Computed values

r²SCAN predicts that the zirconium oxide Zr3O in R32 has an isochoric heat capacity (50 K) of 18.4 J/(mol K), an isochoric heat capacity (100 K) of 50.0 J/(mol K), an isochoric heat capacity (200 K) of 78.4 J/(mol K), an isochoric heat capacity (298 K) of 88.4 J/(mol K), an isochoric heat capacity (600 K) of 96.8 J/(mol K) and an isochoric heat capacity (1000 K) of 98.8 J/(mol K).

PET-MAD, by thermodynamic integration gives the niobium carbide Nb10C7 in C2/m a melting point by a universal potential of 3083 K, a heat of fusion by a universal potential of 877 kJ/mol and a change of volume on melting by a universal potential of 5.5 %.